monoclinic NiCa2AtO6 in No. 14; r2SCAN+U; shortest Ni–O bond length 2.06 angstrom; shortest At–O bond length 2.09 angstrom; shortest Ca–O bond length 2.34 angstrom